Calculated properties

FeCoAl2 (P4/mmm, #123) was studied in r2SCAN (remark: doubtful), where its mean density of states in a window of roughly ±0.4 eV centred on EF equals 0.499 states/eV per atom, its spin polarization around the Fermi energy equals -50.54 % and its highest spin moment of any atom equals 1.758 μ_B.
Within MN15-L, CuO (cupric oxide) (P4_2/mmc, #131) is found to have a mean density of states in a window of roughly ±0.4 eV centred on EF of 0.544 states/eV per atom.